1. NbSbF₁₀ in P1̄, holes: r2SCAN + SOC (remark: The holes are so heavy that they may hop rather than move in bands, which the calculation assumes) S (900 K, doping 1e+18 cm⁻³) 894 uV/K, S (900 K, doping 1e+19 cm⁻³) 696 uV/K, S (900 K, doping 1e+20 cm⁻³) 498 uV/K, S (900 K, doping 1e+21 cm⁻³) 301 uV/K
2. K₅(O₂)Br₃ in Pcca: r2SCAN+rVV10 formation energy -1.66 eV atom⁻¹
3. Gd₄B₄O₁₁F₂ in C2/c: r2SCAN and HSE06 maximum polar LO phonon wavenumber 1402 1/cm
4. Sr2NBr in R-3m, at 300 K: DFT (r2SCAN) lattice thermal conductivity 3.6 W/mK, lattice thermal conductivity without isotope scattering 3.7 W/mK, lattice thermal conductivity of a polycrystal with 100 nm grains 2.9 W/mK, lattice thermal diffusivity 2.3 mm²/s, ρc_v 1.58 MJ/(m³ K), anharmonic phonon linewidth as a percentage of phonon frequency (weighted by heat capacity) 3.2
5. Hf₂Cu₆C in Fm3̄m: PET-OMat-S (machine-learned potential) formation energy 0.29 eV atom⁻¹
6. ZrTaC₂ in R3̄m: isotropic Eliashberg theory in r2SCAN superconducting critical temperature T_c from the isotropic Eliashberg equations 4.2 K
7. SrHf3N4 in P63/mmc: DFT (r2SCAN) shear modulus G 146 GPa, elastic modulus (E) 357 GPa
8. MgAg₂Al in P4/mmm: DFT (r2SCAN) d_NN(Ag–Al) 2.74 Å, d_NN(Mg–Ag) 2.87 Å
9. Zr₃CoZn in C2/m: DFT (r2SCAN) magnetic moment per atom 0.00 μB per atom
10. Mg₂NiPd in Fm3̄m: PET-OMat-S (machine-learned potential) compression modulus 93 GPa
11. orthorhombic bismuth trisulfide, holes: r2SCAN + SOC (remark: The undoped crystal's own electrons and holes change the coefficient by 10 μV/K or more up to 10¹⁸ per cm³ at 900 K, and the second set's often at heavier doping and lower temperature too. Those values hang on the gap, and on giving electrons and holes the same relaxation time. r2SCAN usually makes a gap too narrow) maximum power factor per unit relaxation time (PF/τ) at 300 K 8.1 ×10¹⁰ W/(m K² s), maximum power factor per unit relaxation time (PF/τ) at 600 K 20 ×10¹⁰ W/(m K² s), maximum power factor per unit relaxation time (PF/τ) at 900 K 31 ×10¹⁰ W/(m K² s)
12. fcc Pt (110)/cubic Co₂MnSi (110) junction: r2SCAN+rVV10 work of interfacial separation 4.70 J m⁻², d_min (film–substrate) 2.45 Å, ΔΦ (Pt relative to Co₂MnSi) 0.644 eV
13. CsFeScTe₃ in P2₁/m: r2SCAN+rVV10 absolute value of the spin moment μ_S at the Fe site (SOC included) 3.33 Bohr magnetons
14. CuAu₅In₂ in Pmm2, +2% equibiaxial strain in (010): DFT (r2SCAN) (remark: doubtful: the k-mesh, or the interpolation on it, may be too coarse) electronic density of states near the Fermi level (within about 0.2 eV) 0.292 states/eV per atom
15. BaLa₂PtO₅ in P4/mbm, N on the O site (N_O), Wyckoff site 8k, x = 0.36, y = 0.86, z = 0.25: hybrid DFT (HSE06) transition level ε(+/0) measured from the VBM 0.94 eV, transition level ε(+/0) measured down from the CBM 2.73 eV, transition level ε(0/-) measured from the VBM 1.34 eV, transition level ε(0/-) measured down from the CBM 2.33 eV
16. CdGaSbTe in R3m, (112̄0) surface plane: r2SCAN+rVV10 surface energy 0.48 J m⁻²